First-principles data

YNbO₄ (yttrium orthoniobate) (space group P2₁/c); AM05; cell volume 158.3 Å³; number of formula units Z 2
CaMn₄Ge₆ (calcium manganese germanide) (space group I4̄2m); PET-OMat-S (machine-learned potential); cell volume V (22 atoms) 361.4 Å³
Hf2ZrSiO8 (space group Cmmm); PET-OMat-S (machine-learned potential); unit-cell volume 276.5 Å³; number of atoms in the cell 24
Mg2Ag5Al (space group P4/mmm); r²SCAN; volume of the conventional unit cell (8 atoms) 137.4 Å³
WTa₃ intermetallic (space group P4/mmm); r²SCAN; volume of the unit cell 69.68 Å³; number of formula units Z 1; volume per atom 17.42 Å³
NaSn₂Sb₂ (sodium tin antimonide) (space group R3̄m); r2SCAN+rVV10; unit cell volume (hexagonal axes) 953.1 Å³; number of formula units Z 6; volume per atom 31.77 Å³
AuGaSn (space group I4mm); PET-OMat-S (machine-learned potential); conventional cell volume 128.2 Å³; number of atoms in the cell 6; volume per atom 21.37 Å³
SrB₆ (strontium boride) (space group Pm3̄m); r2SCAN+D3; volume of the unit cell (7 atoms) 72.73 Å³; volume per atom 10.39 Å³
Sc₂C (discandium carbide) (space group P3̄m1); HSE06; volume of the unit cell (Z = 1) 53.87 Å³
WTaNbAl₉ intermetallic (space group Fmm2); HSE06; unit cell volume 739.0 Å³; number of atoms in the cell 48
ZrAlC₂ (zirconium aluminum carbide) (space group P4/mmm); r2SCAN-L; unit-cell volume (Z = 1) 46.76 Å³
BaCa₂Sb₂ (barium calcium antimonide) (space group P3̄m1); r²SCAN; conventional cell volume (5 atoms) 195.5 Å³
BaCaHf₂O₆ (barium calcium hafnium oxide) (space group Pmc2₁); r²SCAN; conventional cell volume 274.6 Å³; number of formula units Z 2; volume per atom 13.73 Å³
Y₃Co₇Pt₂ intermetallic (space group R3̄m); r²SCAN; cell volume (hexagonal axes) 559.5 Å³; number of formula units Z 3
Sr₂OTe (space group P4/nmm); r²SCAN; unit-cell volume 250.0 Å³; number of atoms in the cell 8; volume per atom 31.25 Å³
La5P4Sb (space group C2/m); PBEsol; unit cell volume 559.0 Å³; number of formula units Z 2